DFT results

| Compound | Symmetry | lab value | Functional | Result |
|---|---|---|---|---|
| antifluorite Mg₂Si | - | linear thermal expansion coefficient 14.8 10⁻⁶/K (CaF2 type), Grüneisen parameter 1.32 (high-temperature value, thermal expansion) | DFT-r2SCAN | average linear thermal expansion coefficient at room temperature 13.8 ×10⁻⁶ K⁻¹; mean CLTE, 300 K to 1000 K 14.9 ×10⁻⁶ K⁻¹; direction-averaged linear thermal expansivity at room temperature from a full quasi-harmonic calculation 14.5 ×10⁻⁶ K⁻¹; Gruneisen constant at room temperature 1.34; (∂P/∂T)_V at room temperature 2.3 MPa/K; volumetric expansion from zero-point vibrations relative to the static lattice 0.79 % of volume |
| CdSe | R3m | CdSe (P63mc): linear thermal expansion coefficient 3.8 10⁻⁶/K (300 K) | r2SCAN+rVV10 | average linear thermal expansion coefficient at room temperature 2.7 ×10⁻⁶ K⁻¹; mean CLTE, 300 K to 1000 K 3.0 ×10⁻⁶ K⁻¹; direction-averaged linear thermal expansivity at room temperature from a full quasi-harmonic calculation 2.8 ×10⁻⁶ K⁻¹; Gruneisen constant at room temperature 0.31; (∂P/∂T)_V at room temperature 0.43 MPa/K; volumetric expansion from zero-point vibrations relative to the static lattice 0.29 % of volume |
| SrCu₂O₂ | I4₁/amd | density 5.54 g/cm³ (single crystal, X-ray density, X-ray diffraction) | DFT-r2SCAN | average linear thermal expansion coefficient at room temperature 14.0 ×10⁻⁶ K⁻¹; Gruneisen constant at room temperature 1.28; (∂P/∂T)_V at room temperature 3.1 MPa/K; volumetric expansion from zero-point vibrations relative to the static lattice 0.62 % of volume; volume V at room temperature 14.82 Å³/atom; mass density at room temperature 5.53 g/cm³ |
| ordered Ga₀.₂₅Al₀.₇₅N | Cm | - | DFT-r2SCAN | average linear thermal expansion coefficient at room temperature 3.3 ×10⁻⁶ K⁻¹; mean CLTE, 300 K to 1000 K 5.0 ×10⁻⁶ K⁻¹; direction-averaged linear thermal expansivity at room temperature from a full quasi-harmonic calculation 3.3 ×10⁻⁶ K⁻¹; Gruneisen constant at room temperature 0.81; (∂P/∂T)_V at room temperature 2.0 MPa/K; volumetric expansion from zero-point vibrations relative to the static lattice 0.78 % of volume |